With r2SCAN+rVV10, we obtain for trigonal LiInThBr6 (space group P-31c) a bulk modulus B0 of 16 GPa.

Calculations on orthorhombic HfZrCN (space group Pmm2) with DFT-PBEsol yield a lowest q = 0 optical phonon frequency ν_opt (minus sign if imaginary) of 139.0 cm⁻¹, a λ of 0.742 and an average distance an electron travels between collisions at room temperature of 4.447 nm.